First-principles data

formula; symmetry; theory; remark; result
LaB8; P6/mmm; WC; -; "cell volume 135.5 Å³; number of atoms in the cell 9"
V2WHf2C5; R-3m; rev-vdW-DF2; -; "cell volume (hexagonal axes) 316.0 Å³; number of formula units Z 3"
Tl2BeSiTe4; I-42m; r²SCAN+rVV10; -; "cell volume 467.7 Å³; number of formula units Z 2"
Ni6IrCu; Cmmm; r²SCAN; -; "cell volume 178.9 Å³; number of formula units Z 2"
gadolinium oxybromide (GdOBr); Pmmn; r²SCAN+rVV10; -; cell volume (Z = 2) 146.5 Å³
CuNbS3; C2/m; GGA-PBEsol; -; cell volume (40 atoms) 783.4 Å³
Ni2Si3; P63/mmc; LDA; -; "cell volume (10 atoms) 124.8 Å³; volume per atom 12.48 Å³"
K2RuOsP2; P-4m2; r²SCAN+rVV10; -; "cell volume 162.9 Å³; number of atoms in the cell 6"
BaCaMg4Sb4; Cmmm; BEEF-vdW; -; "cell volume 605.1 Å³; number of formula units Z 2"
SrCaTiO4; I4mm; GGA-PBE; -; cell volume (Z = 2) 186.7 Å³
V2GaN MAX phase; -; PET-MAD-S 1.6 (machine-learned potential); doubtful: it relaxed to a cell whose proportions differ from the given one's by over 8%; "cell volume (8 atoms) 90.59 Å³; volume per atom 11.32 Å³"
FeCoIrGa; F-43m; r²SCAN; -; "cell volume 204.8 Å³; number of formula units Z 4"